crystal; space group; functional; result
CuSr₂O₂F₂; I4/mmm, No. 139; WC; "volume of the unit cell 197.5 Å³; number of formula units Z 2"
MnNiP; Pnma; PET-OMat-S (machine-learned potential); unit cell volume (12 atoms) 136.1 Å³